DFT results

| Compound | Symmetry | Functional | Unit-cell volume (hexagonal axes, 42 atoms) [Å³] |
|---|---|---|---|
| Sc4In3N7 | R3m | vdW-DF | 531.2 |